Calculated properties

a-Ti<sub>0.7</sub>Ta<sub>0.3</sub>O<sub>2.15</sub> in contact with 4H-SiC by r²SCAN with hybrid band edges (remark: a learned potential made the glass) -> hole barrier 2.008 eV
amorphous Be2Nb2O7 on 4H-SiC by r²SCAN with hybrid band edges (remark: a learned potential made the glass) -> hole barrier 2.845 eV